First-principles data

r2SCAN+rVV10, Reuss's bound at 300 K run on LaTeCl [P4/nmm, #129] finished: Reuss-averaged bulk modulus B_R at 300 K (r2SCAN+vdW) = 59.5 GPa